When Rb2AlGaSiGe (Cm) is calculated with PET-MAD-S 1.6 (machine-learned potential), the unit cell volume is 716.4 Å³ and the number of formula units Z is 4.
We ran r²SCAN on Ir3Ge4 (C2/m) and found that its cell volume is 245.7 Å³ and its number of atoms in the cell is 14.
We ran vdW-DF3-opt1 on CsNaSe (P-6m2) and found that its volume of the conventional unit cell (Z = 1) is 103.7 Å³ and its volume per atom is 34.55 Å³.
When DyMgAl (P-62m) is calculated with r²SCAN, the unit-cell volume is 211.6 Å³ and the number of formula units Z is 3.